First-principles data

Within MACE-MPA-0 (machine-learned potential), tetragonal TaIr2Ga [I4/mmm] is found to have a wavenumber of the lowest-lying optical phonon at the Brillouin zone centre (negative if imaginary) of 98.44 1/cm. Within r2SCAN, Ga4NbO8 [C2/m] is found to have a largest site-resolved magnetic moment of 0.26 Bohr magnetons, a magnetization of 0.00 T and a ferromagnetic stabilization energy relative to the lowest competing magnetic order of -22 meV per magnetic atom. Within r2SCAN+rVV10, Cu(001) deposited on SiO2(001) (α-cristobalite structure) is found to have an interfacial spacing d of 0.92 Å. Within r2SCAN, tetragonal Eu2NiH6 [I4/mmm] is found to have a n(Eu 5d) per atom summed over filled states of 1.6, an occupied Eu 5d band center relative to the Fermi level of -4.22 eV, a n(Eu 4f) per atom summed over filled states of 6.8, an occupied Eu 4f band center relative to the Fermi level of -0.28 eV, a n(Ni 3d) per atom summed over filled states of 8.8 and an occupied Ni 3d band center relative to the Fermi level of -2.42 eV.